[r2SCAN] Al3 Cu2 Hf1 Ir1 Zr2 (Amm2): mean interband ε2 from 800 to 2500 nm = 30
[PBEsol] Ba1 Cu1 La2 (R-3m): elastic Debye temperature = 95.83 K
[r2SCAN with the coupling to phonons] A7 P (R-3m): Sommerfeld coefficient γ in r2SCAN, with any correction for spin-orbit coupling = 0.48 mJ/(mol K²)
[r2SCAN] AlTaO4 (I41/a): shear modulus = 84.1 GPa, Young's modulus = 228 GPa, Poisson ratio = 0.35, density = 7.86 g/cm³, hydrostatic bulk modulus = 252 GPa, universal anisotropy index = 1.6 [observed: AlTaO4 (alumotantite, Pbcn): density = 7.47 g/cm³]
[r2SCAN] Au2 Si2 Y5 (Cmce): formation energy = -0.84 eV/atom
[HSE06] Mo1 Na2 O2 Se2 (C2/c) (remark: doubtful: it relaxed to a cell whose proportions differ from the given one's by over 8%): lowest optical phonon at the zone centre (negative if imaginary) = 37.50 cm⁻¹
[PBEsol] As1 Mg4 P7 Sr1 (P1): computed band gap = 0.68 eV
[r2SCAN] As1 O6 Sb1 Sc2 (R3m), (10-10) biaxial strain, ε = -1.6%: lowest optical phonon at the zone centre (negative if imaginary) = 72.54 cm⁻¹
[MACE-MPA-0 (machine-learned potential)] NiSiO3 (R-3), on the lattice of NiGeO3: lowest optical phonon at the zone centre (negative if imaginary) = 133.7 cm⁻¹
[BLYP] C5 Ge1 Si5 Sn1 (P3m1): volume = 13.4 Å³/atom
[r2SCAN] Ag3 Al5 Ga1 (P3m1): volume = 16.5 Å³/atom
[r2SCAN+rVV10 with HSE06 band edges] S3 Sn1 Zr1 (Pnma), Sn_Zr defect: unpaired electrons (charge 0) = 0.00, unpaired electrons (charge -1) = 1, unpaired electrons (charge -2) = 0.00
[r2SCAN+rVV10] In2 Mo1 O6 (P42/mnm): formation energy = -1.95 eV/atom
[r2SCAN+rVV10 with HSE06 band edges] tantalum(V) nitride (001)/tin dioxide (100) heterojunction: valence offset (film less substrate) = 2.71 eV, conduction offset (film less substrate) = 2.09 eV
[r2SCAN+U] Mg2 Mn1 O8 Ta2 (C2/c): shear modulus = 66.1 GPa, Young's modulus = 172 GPa, Poisson ratio = 0.30, density = 6.64 g/cm³, hydrostatic bulk modulus = 145 GPa, universal anisotropy index = 0.24
[PET-OMat-S (machine-learned potential)] Co1 Fe1 Si1 (P63/mmc): elastic constant C44 = 31.47 GPa, Poisson's ratio (Hill average) = 0.357, longitudinal speed of sound in a polycrystal = 5.948 km/s, transverse speed of sound in a polycrystal = 2.806 km/s, elastic Debye temperature = 421.6 K
[r2SCAN] Cs2 I4 O11 (P63): electron effective mass = 2.70 m_e
[the study of adsorption in HSE06+D4 (starting from r2SCAN+rVV10's structures)] Li2 Sn1 Te4 Tl2(100) (Fmm2): adsorption energy of H by HSE06+D4 = 1.15 eV
[PBEsol] As2 In7 Sb5 (R3m), +1.5% strain along the [11-20] axis, no transverse cell relaxation: energy relative to the unstrained cell = 1.689 meV/atom, uniaxial stress, positive in tension = 1.082 GPa
[r2SCAN] manganese monoboride (MnB) (Cmcm), (010) biaxial strain, ε∥ = +1.6%, ε⊥ = 0: density of states within about 0.2 eV of the Fermi level = 0.299 states/eV per atom, mean Fermi velocity = 3.302 10⁵ m/s, spin polarisation near the Fermi level = -1.89 %, largest spin moment on one atom = 2.238 μB
[r2SCAN] L21 Co2MnAl, dilute limit of Si doping (remark: it replaces Al; with a chemical potential of -1.0 eV for the replaced atom): heat of solution from its element = -1.74 eV
[HSE06] Zn2Ge2P3Sb (C2), -3.6% uniaxial strain along [010] (remark: without LO-TO splitting): highest zone-center phonon = 385 cm-1
[vdW-DF-cx] Ba2 O6 Sn1 Ti1 (Fm-3m): computed widest gap near the Fermi level = 2.883 eV, computed gap between filled and empty levels = 2.883 eV
[r2SCAN with HSE06 band edges] Ag5 O4 P1 Se1 (P4/nmm), H_i defect, in the growth limit that most favours this defect: formation energy with Fermi level at valence band top (charge +1) = 0.06 eV, formation energy with Fermi level at valence band top (charge 0) = 1.39 eV, formation energy with Fermi level at valence band top (charge -1) = 3.30 eV